compound	symmetry	theory	result	observed
Cs2Th(NO3)6	P21/c	r2SCAN shifted to the HSE06 gap	refractive index n (λ → ∞) 1.64; ε<sub>inf</sub> 2.70; refractive index at a wavelength of 589 nm 1.66; optical birefringence (λ → ∞) 0.046; birefringence at 589 nm 0.049; Abbe number 42	Cs2Th(NO3)6 (phase not stated): refractive index = 1.613 (at 589 nm, greatest principal value)
C<sub>8</sub>H<sub>2</sub>O<sub>4</sub>Br<sub>4</sub>	C2/m	r2SCAN+rVV10	size of the Br NMR quadrupolar coupling C<sub>Q</sub> 609 MHz; max. NQR freq. (Br) 305 MHz	-